Calculated properties

Li2CdHfF8 (I-4) / r2SCAN / electron effective mass m*: 0.76 m0